First-principles data

Compound  Symmetry  Case  Method  Result
CdHgZn2Te4  I-4  -  DFT (PBEsol)  frequency of the lowest Γ-point optical mode (negative values denote imaginary frequencies) 33.25 cm^-1; κ_l,avg (300 K) 2.640 W/(m K); lattice thermal conductivity perpendicular to the c axis at 300 K 2.707 W/(m K); phonon thermal conductivity along the c-axis at 300 K 2.505 W/(m K); average lattice thermal conductivity of the isotopically pure crystal at 300 K 2.663 W/(m K)
AgBi3S6  P-1  -0.8% uniaxial strain along [010]  DFT (r2SCAN)  frequency of the lowest Γ-point optical mode (negative values denote imaginary frequencies) 31.01 cm^-1